BaSn₃ (P6₃/mmc) by PBEsol + spin-orbit coupling → superconducting energy gap 0.18 meV, relative spread of the superconducting gap 38 %, London penetration depth λL 52 nm, coherence length ξ 590 nm, phonon-enhanced Sommerfeld coefficient 5.9 mJ/(K² mol of formula units), total DOS at the Fermi level (both spins) 0.39 per eV per atom
C₇H₆BNO₃ (P2₁/c) by r2SCAN+rVV10 → hole effective mass at 15° from [101̄] 19 m_e, b-axis hole effective mass 22 m_e
AlSBr (P3m1) by PET-OMat-S+D3(BJ) (machine-learned potential) → volume 21.8 Å³ per atom
Gd₂Si₂O₇ (P4₁2₁2) by r2SCAN → specific heat at constant volume at 298 K 0.394 J/g·K
CdGaAsS (R3m) by WC → formation enthalpy -0.49 eV atom⁻¹
YbPS₄ (I4₁/acd) by r2SCAN → effective mass of conduction electrons within the a–b plane 16 m_e, electron effective mass along c 23 m_e
KNd₂CuS₄ (Cmcm) by r2SCAN → high-frequency edge of the phonon DOS 327 1/cm, highest long-wavelength LO phonon frequency ωLO 326 1/cm, first moment of the normalized phonon density of states 167 1/cm, Debye characteristic temperature from the first moment of the phonon spectrum 320 K, largest phonon band gap 27 1/cm, ZPVE 31.0 meV per atom
SrPtO3 (P63mc) by r2SCAN → effective mass of conduction electrons within the a–b plane 5.0 m_e, electron effective mass along c 1.4 m_e
elpasolite Cs₂NaScCl₆, +2% biaxial strain in the (001) plane by HSE06+BSE → binding energy E_bind of the lowest momentum-direct exciton 1.902 eV, energy of the lowest optically active exciton 4.104 eV, refractive index n at 589 nm with electron-hole interaction 1.826
ZrMnGe (I4/mmm), +1.5% uniaxial strain along [001] by LDA (remark: doubtful) → volume 15.4 Å³ per atom
Sr₂FeTaO₆ (P2₁/c) by r2SCAN+U → asymptotic Curie temperature -106 K
BaSr₄N₂Se₂ (C2/m), on the lattice of BaSr4N2S2 by r2SCAN → wavenumber of the lowest-lying optical phonon at the Brillouin zone centre (negative if imaginary) 31.25 1/cm
Er2FeC4 (Ibam) by r2SCAN → bulk resistivity times mean free path along the axis where the product is largest 906 ×10⁻¹⁶ Ω m²
amorphous Ti56Zr32Al12 by r2SCAN (remark: a learned potential made the glass; some cells are partly ordered) → harmonic heat capacity at 500 K 0.411 J/g·K, harmonic heat capacity at 600 K 0.414 J/g·K
BaCaFeF₇ (P2/c) by r2SCAN+U → electric field gradient Vzz at Ba 7.68 ×10²¹ V/m², asymmetry parameter η of the Ba EFG tensor 0.37, Ba NQCC (absolute value) 43.8 MHz, highest Ba NQR frequency 22.4 MHz, electric field gradient Vzz at Fe -1.70 ×10²¹ V/m², asymmetry parameter η of the Fe EFG tensor 0.96
LaCu₂(0001)/magnesium(0001) interface by r2SCAN+rVV10 → work per unit area to separate the interface into two free surfaces 1.99 J/m2, shortest interfacial contact distance 2.48 Å, Φ(film) − Φ(substrate) 0.478 eV